Simulation summary

## LaKSeTe (R3m)
BLYP results
unit-cell volume (hexagonal axes): 457.9 Å³
number of formula units Z: 3

## Pd7In3 (#12)
DFT-r2SCAN results
volume of the unit cell (20 atoms): 325.6 Å³
volume per atom: 16.28 Å³

## Zr3ZnC (Pm-3m)
r²SCAN-L results
cell volume V (5 atoms): 91.64 Å³
volume per atom: 18.33 Å³

## La3AuGa2 (#123)
DFT-PBEsol results
conventional cell volume: 153.1 Å³
number of formula units Z: 1

## LaMg3P3 (P63/mmc)
DFT-PBEsol results
volume of the unit cell (Z = 2): 323.4 Å³
volume per atom: 23.10 Å³

## α-ZrSi (Pnma)
DFT-PBE results
cell volume: 142.1 Å³
number of atoms in the cell: 8

## CuIn2Al3O8 (#8)
DFT-PBE results
volume of the conventional unit cell: 319.5 Å³
number of formula units Z: 2

## K2LiScBr6 (#87)
DFT-r2SCAN results
unit-cell volume: 591.6 Å³
number of atoms in the cell: 20
volume per atom: 29.58 Å³

## Ta2TiMo9 (#71)
PET-OMat-S (machine-learned potential) results
volume of the unit cell: 387.2 Å³
number of formula units Z: 2

## Ca2Au4ZnGe3 (#115)
DFT-r2SCAN results
cell volume V: 202.3 Å³
number of atoms in the cell: 10
volume per atom: 20.23 Å³

## L12 TiAl3 (Pm-3m)
EAM (force field) results
cell volume V: 67.87 Å³
number of atoms in the cell: 4

## BaBi2O4 (R-3m)
SevenNet-0+D3(BJ) (machine-learned potential) results
volume of the conventional unit cell (hexagonal axes): 433.8 Å³
number of atoms in the cell: 21